First-principles data

PBEsol, with the gap widened to HSE06's predicts that ullmannite-type IrSbS has an optical dielectric constant ε∞ with the gap opened to match HSE06 of 13.7 and an ε_static (Eg widened to the HSE06 value) of 18.9.